{"formula": "ordered SnPbS0.5SeTe0.5", "sg": "Pmm2, #25", "xc": "LDA (VWN)", "remark": "doubtful: it includes the strain energy of another functional's geometry", "energy of mixing from Pb4SSe2Te and Sn4SSe2Te in the Pmm2 structure [meV/atom]": 11.13}